Calculated properties

formula, symmetry, case, theory, remark, result, experiment
delta-AuSn, -, -, GGA-PBEsol, -, lowest optical phonon at the zone centre (negative if imaginary) 53.38 cm⁻¹; resistivity from phonons at 300 K (in the basal plane) 9.801 μΩ cm; resistivity from phonons at 300 K (along c) 13.67 μΩ cm; electron-phonon coupling constant λ 0.485; electrons' mean free path at 300 K 10.58 nm, "resistivity = 11.1 μΩ cm (298 K), resistivity = 8 μΩ cm (298 K)"
hexagonal C2InNb4Te, P-6m2, -, GGA-PBEsol, -, lowest optical phonon at the zone centre (negative if imaginary) 68.63 cm⁻¹; resistivity from phonons at 300 K (in the basal plane) 29.15 μΩ cm; resistivity from phonons at 300 K (along c) 134.9 μΩ cm; electron-phonon coupling constant λ 0.542; electrons' mean free path at 300 K 3.871 nm, -
rhombohedral CdHg6Se5Te2, R3m, at the lattice parameters of MgHg6Se5Te2, GGA-PBEsol, -, lowest optical phonon at the zone centre (negative if imaginary) 13.72 cm⁻¹, -
LaAlSi, P-6m2, -, LDA, -, lowest optical phonon at the zone centre (negative if imaginary) 102.3 cm⁻¹, -
monoclinic Ag2GeS3, Cc, +1% isotropic strain within the (010) plane, HSE, -, lowest optical phonon at the zone centre (negative if imaginary) 25.89 cm⁻¹, -
InAg2Sb, R-3m, -, PET-OMat-S (machine-learned potential), doubtful: it relaxed to a cell whose proportions differ from the given one's by over 8%, lowest optical phonon at the zone centre (negative if imaginary) 38.19 cm⁻¹, -
Au4In2Sn3BiSb2, I-42m, -, MACE-MPA-0 (machine-learned potential), -, lowest optical phonon at the zone centre (negative if imaginary) 33.12 cm⁻¹, -
triclinic Ag2AlInSe2Te2, P1, -, MACE-MPA-0 (machine-learned potential), -, lowest optical phonon at the zone centre (negative if imaginary) 29.07 cm⁻¹, -
tetragonal InO4Sb, I-4, -, GGA-PBEsol, doubtful: it relaxed to a cell whose proportions differ from the given one's by over 8%, lowest optical phonon at the zone centre (negative if imaginary) 108.2 cm⁻¹, -
rhombohedral AsBiO6Sc2, R3m, -, r²SCAN+D3(BJ), -, lowest optical phonon at the zone centre (negative if imaginary) 39.15 cm⁻¹; mean electronic relative permittivity 4.216; long-wavelength refractive index (mean over directions) 2.053; birefringence (extraordinary less ordinary index) -0.085, -
monoclinic Ag2GeHgSSe3, Cm, +0.5% isotropic strain within the (001) plane, r²SCAN, -, lowest optical phonon at the zone centre (negative if imaginary) 18.10 cm⁻¹, -
orthorhombic Au4InLu, Cmmm, -, PET-OMat-S (machine-learned potential), -, lowest optical phonon at the zone centre (negative if imaginary) 35.55 cm⁻¹, -
tetragonal AlTi2W, P4/mmm, -, GGA-PBEsol, -, lowest optical phonon at the zone centre (negative if imaginary) 188.6 cm⁻¹; resistivity from phonons at 300 K (in the basal plane) 20.02 μΩ cm; resistivity from phonons at 300 K (along c) 35.65 μΩ cm; electron-phonon coupling constant λ 0.381; electrons' mean free path at 300 K 5.666 nm, -
tetragonal BiNiO4, I41md, -, GGA-PBEsol, -, lowest optical phonon at the zone centre (negative if imaginary) -75.37 cm⁻¹, -
hexagonal Mg3N2, P63/mmc, -1.5% isotropic strain within the (0001) plane, SG4, -, lowest optical phonon at the zone centre (negative if imaginary) 135.2 cm⁻¹, -
orthorhombic F5KNaORbTi, Imm2, -, r²SCAN, -, lowest optical phonon at the zone centre (negative if imaginary) 53.58 cm⁻¹, -
Nb4AsP3, C2, -, r²SCAN, -, lowest optical phonon at the zone centre (negative if imaginary) 149.5 cm⁻¹, -
Cu4LiI5, R-3m, -, r²SCAN, -, lowest optical phonon at the zone centre (negative if imaginary) -43.67 cm⁻¹, -
SrZrAs2O8, C2/m, at 12 GPa, GGA-PBEsol, -, lowest optical phonon at the zone centre (negative if imaginary) -83.21 cm⁻¹; mean electronic relative permittivity 3.774; long-wavelength refractive index (mean over directions) 1.943, -
rhombohedral O8PSr3V, R3m, -, r²SCAN+D3(BJ)-ATM, -, lowest optical phonon at the zone centre (negative if imaginary) -60.30 cm⁻¹; mean electronic relative permittivity 3.308; long-wavelength refractive index (mean over directions) 1.819; birefringence (extraordinary less ordinary index) 0.007, -
rhombohedral ordered Ga0.5Al0.5O, R-3m, "+2.4% [1-100] uniaxial strain, lateral dimensions fixed", r²SCAN, -, lowest optical phonon at the zone centre (negative if imaginary) 116.1 cm⁻¹, -
hexagonal Pd2Ge, P-62m, +1.8% shear strain between [0001] and [11-20], r²SCAN, -, lowest optical phonon at the zone centre (negative if imaginary) 55.17 cm⁻¹, -
triclinic AuLu3O6, P-1, at the lattice parameters of Lu3CuO6, r²SCAN, -, lowest optical phonon at the zone centre (negative if imaginary) 77.52 cm⁻¹, -
orthorhombic HfPt, Pmma, -, HSE, -, lowest optical phonon at the zone centre (negative if imaginary) 28.10 cm⁻¹, -
Te, P41, -, BEEF-vdW, -, lowest optical phonon at the zone centre (negative if imaginary) 35.31 cm⁻¹, -
orthorhombic Co3Fe3Mn, Fmm2, -, MEAM (force field), -, lowest optical phonon at the zone centre (negative if imaginary) 29.35 cm⁻¹, -
cubic AlO6Pb2Ta, Fm-3m, at 4.5 GPa, GGA-PBEsol, -, lowest optical phonon at the zone centre (negative if imaginary) 15.75 cm⁻¹, -
trigonal GaKO2, P-3m1, -, PET-MAD-S 1.6 (machine-learned potential), -, lowest optical phonon at the zone centre (negative if imaginary) 95.71 cm⁻¹; mean lattice thermal conductivity at 300 K 8.393 W/(m K); lattice thermal conductivity across the c axis at 300 K 8.754 W/(m K); lattice thermal conductivity along the c axis at 300 K 7.671 W/(m K); mean lattice thermal conductivity at 300 K with a single isotope of each element 8.447 W/(m K), -
Ni2Ge, P63/mmc, +1% biaxial strain in the (0001) plane, GGA-PBEsol, -, lowest optical phonon at the zone centre (negative if imaginary) 86.62 cm⁻¹, -
cubic Ag3KSe4Zr, P-43m, "+1.6% [110] uniaxial strain, lateral dimensions fixed", GGA-PBEsol, -, lowest optical phonon at the zone centre (negative if imaginary) 42.41 cm⁻¹, -
orthorhombic Au2BaPbTe4, I222, -, PET-MAD-S 1.6 (machine-learned potential), -, lowest optical phonon at the zone centre (negative if imaginary) 17.90 cm⁻¹, -
cubic Ni2SnTa, Fm-3m, -, r²SCAN, -, lowest optical phonon at the zone centre (negative if imaginary) 129.4 cm⁻¹, -